* MgSiO3 orthopyroxene, Mg self-interstitial, in the growth environment that most promotes this defect: r2SCAN with HSE06 band edges (remark: further charges may be stable) defect formation energy at the valence band maximum (q = +2) -5.45 eV
* defect chalcopyrite CdIn2Te4: PBE0 a-axis lattice constant 6.367 Å, lattice constant c 12.536 Å [experiment: a = 6.205, c = 12.4 Å (thiogallate)]
* Ni6 Rh1 Zn1 (Fmmm): DFT-r2SCAN unscreened free-carrier plasma energy ħω_p 4.85 eV, lowest of the three principal unscreened plasma energies 4.75 eV, quasi-static Q_LSPR (−ε1/ε2) at 633 nm 0.60, solar absorptance αs (opaque) 28 %, daylight transmission at 10 nm thickness 20 %, spectral extent of optical hyperbolicity 0.00 eV
* LiBaCeSe3 (Cmcm): r2SCAN+rVV10 density of states effective mass for electrons 0.60 m_e, effective DOS Nc (T = 300 K) 1.2e+19 cm⁻³, energy distance to the next-lowest conduction band with the same spin orientation 0.38 eV, density of states effective mass of holes 22 m_e, effective density of states in the valence band at 300 K 2.5e+21 cm⁻³, energy separation to the next valence band of the same spin 1.49 eV
* Ag1 Sc1 Se2 (Fd-3m), temperature: 300, bands: hse06, carriers: holes, doping: 19: r2SCAN's bands fitted to HSE06's (with spin-orbit coupling) energy gap Eg of the band structure used, at the HSE06+SOC level 1.88 eV
* B4 Ni1 Zr1 (Cmmm): DFT-r2SCAN position of the reflectivity dip 440 nm, R at the reflectance dip 40 %
* Fe(110)/WSSe monolayer (S side down) contact: r2SCAN+rVV10 work per unit area to rigidly separate the interface 1.346 J/m^2, monolayer–substrate separation 2.169 Å, work function Φ of the contact 5.061 eV, change in E_vac after adding the 2D layer -1.105 eV
* Cd1 Cs1 N3 O6 (R3), substitutional S on the N site, 16.7% S substitution: DFT (LDA) net μ_spin per cell 1 μB, highest spin moment of any atom 0.251 μB
* Np3 O12 Pu1 Rb4 (C2/m): r2SCAN+U average Bader charge of Rb 0.84 e, average Bader charge of Np 2.74 e, average Bader charge of Pu 2.47 e, average Bader charge of O -1.17 e
* In0.375Al0.625As/AlAs0.625Sb0.375 on GaAs0.6875Sb0.3125(001): HSE06+SOC conduction-band edge of AlAs0.625Sb0.375 above that of In0.375Al0.625As 0.059 eV, valence-band edge of In0.375Al0.625As above that of AlAs0.625Sb0.375 -0.296 eV, computed bandgap of In0.375Al0.625As 1.741 eV, computed bandgap of AlAs0.625Sb0.375 1.504 eV
* Ba2GdO3Br (P4/nmm): DFT-r2SCAN average Bader charge of Ba 1.53 e, average Bader charge of Gd 2.03 e, average Bader charge of O -1.43 e, average Bader charge of Br -0.79 e
* fluorite-type SrCl2 (Fm-3m), under uniaxial strain of -2.4% in the [110] direction: HSE06+D3 minimum optical phonon frequency ω_min at the Γ point (imaginary modes negative) 130.9 1/cm
* Ta3Pd7Au2 (I4/mmm): DFT-r2SCAN net magnetization 0.00 μ_B/atom
* C7H9Cl4Hg2NO (P-1): r2SCAN+rVV10 stiffness matrix element C11 22.3 GPa, stiffness matrix element C12 13.8 GPa, stiffness matrix element C13 11.1 GPa, stiffness matrix element C22 29.8 GPa, stiffness matrix element C23 12.1 GPa, stiffness matrix element C33 23.3 GPa
* Ca1 N3 Ti2 (Immm): DFT-r2SCAN real part of the relative permittivity at 633 nm 4.9, Im(ε) at 633 nm 5.2
* laitakarite (Bi4Se3) (R-3m), +2.4% uniaxial strain along [11-20]: HSE06+D3(BJ) strain energy Es 3.016 meV/atom, uniaxial stress (tension positive) 1.407 GPa
* Br6 Ga1 Rb2 Tl3 (C2/m): r2SCAN+rVV10 computed min. direct gap (incl. SOC) 2.66 eV
* amorphous Hf53Sr47 oxide: r2SCAN+rVV10 (remark: a learned potential made the glass) isochoric specific heat capacity from harmonic phonons at 100 K 0.154 J g⁻¹ K⁻¹, isochoric specific heat capacity from harmonic phonons at 150 K 0.216 J g⁻¹ K⁻¹, isochoric specific heat capacity from harmonic phonons at 200 K 0.261 J g⁻¹ K⁻¹, isochoric specific heat capacity from harmonic phonons at 250 K 0.294 J g⁻¹ K⁻¹, isochoric specific heat capacity from harmonic phonons at 300 K 0.317 J g⁻¹ K⁻¹, isochoric specific heat capacity from harmonic phonons at 400 K 0.345 J g⁻¹ K⁻¹
* Ca3 Ni6 Sb5 (Pmmn): DFT-r2SCAN E_form -0.55 eV per atom
* CoMnGaO4 (P4122): r2SCAN+U electric field gradient (EFG) Vzz at cobalt nuclei -1.67 ×10²¹ V/m², asymmetry parameter of the electric field gradient at Co 0.49, Co quadrupolar coupling constant CQ (absolute value) 17.0 MHz, highest Co NQR frequency 3.55 MHz, electric field gradient (EFG) Vzz at manganese nuclei -4.50 ×10²¹ V/m², asymmetry parameter of the electric field gradient at Mn 0.59
* Zr6IrGa2 (P-62m): DFT-r2SCAN N_4d(EF) of Zr in states/(eV·Zr atom) 1.27, N_5d(EF) of Ir in states/(eV·Ir atom) 0.40, N_4s(EF) of Ga in states/(eV·Ga atom) 0.021, N_4p(EF) of Ga in states/(eV·Ga atom) 0.33
* TbHg(100) on MgO(100): r2SCAN+rVV10 shortest distance across the interface 2.43 Å, interfacial dipole energy 2.04 eV
* (010) double perovskite Sr2InNbO6 surface (P21/c), O termination above O: DFT-r2SCAN outward shift δz of outer O atoms with respect to mid-slab -0.10 Å
* SrY3In4 (P4/mmm): DFT-r2SCAN Drude plasma frequency 3.82 eV, √⟨v_F²⟩ 5.43 ×10⁵ m/s, electrical resistivity times electron MFP 20.4 ×10⁻¹⁶ Ω m², minimum plasma frequency 3.73 eV, maximum plasma frequency 3.99 eV, ρ0λ along the best axis 19.5 ×10⁻¹⁶ Ω m²
* Co4 Cu1 Sc5 (P4/mmm): DFT-r2SCAN (remark: doubtful: it includes the strain energy of another functional's geometry) E_form -0.26 eV per atom
* Cu3 Ga1 Ni1 (Cmcm): DFT-r2SCAN unscreened free-carrier plasma energy ħω_p 6.02 eV, lowest of the three principal unscreened plasma energies 5.30 eV, lowest volume plasmon energy Ep 13.07 eV, quasi-static Q_LSPR (−ε1/ε2) at 633 nm 0.53, solar absorptance αs (opaque) 31 %, daylight transmission at 10 nm thickness 25 %
* α-AlF3, at a temperature of 600 K: DFT-r2SCAN κph ∥ a 9.0 W/m-K, lattice contribution to the b-axis thermal conductivity 9.0 W/m-K, lattice part of the thermal conductivity along c 12 W/m-K
* Bi2 La3 Se1 (P-3m1): r2SCAN+rVV10 real part of the relative permittivity at 633 nm 9.6, Im(ε) at 633 nm 9.3
* Fe2SiO4 (Pnma), (010) surface, on: cation: r2SCAN+U (remark: with the NH3 split) ΔE_ads(NH3) at a metal/metalloid cation site -1.54 eV
* Mo3 Nb1 Se6 Te2 (P3m1), +0.8% biaxial strain parallel to (0001): rev-vdW-DF2 strain energy Es 1.497 meV/atom, half-trace of the in-plane stress tensor (compression negative) 1.453 GPa
* La6 Mo1 O12 (R-3), O vacancy, Wyckoff position 18f (0.04, 0.18, 0.89), at the chemical potential limit most favorable to the defect: r2SCAN with HSE06 band edges (remark: further charges may be stable) defect formation energy at the valence band maximum (q = +2) -4.39 eV, defect formation energy at the valence band maximum (q = +1) -1.87 eV
* Cu2 Mg1 Te3 (P21/m): r2SCAN+rVV10 position of the reflectivity dip 460 nm, R at the reflectance dip 28 %